| Formula | Space group | Case | Method | Remark | Result |
|---|---|---|---|---|---|
| cubic Bi4Au3La3 | I-43d, #220 | H interstitial defect, in the growth that favours it most | r2SCAN+rVV10 with HSE06 band edges | further charges may be stable | formation energy with Fermi level in mid gap 1.39 eV |
| orthorhombic AlCaSr2O4F | Fmmm, #69 | - | DFT-r2SCAN | - | static dielectric constant 15.8 |